Computed values

| formula | space group | theory | result |
|---|---|---|---|
| Cd3SeTe2 | P3m1 | DFT-r2SCAN | cell volume (Z = 2) 397.2 Å³ |
| TaNbO5 | P2/m, no. 10 | PBEsol+U | unit cell volume 172.0 Å³; number of atoms in the cell 14 |
| BaNiSi3 | I4mm, no. 107 | DFT-r2SCAN | conventional cell volume 185.0 Å³; number of formula units Z 2 |
| Ta2CrCN2 | P-6m2 | DFT-PBEsol | unit cell volume (6 atoms) 60.09 Å³ |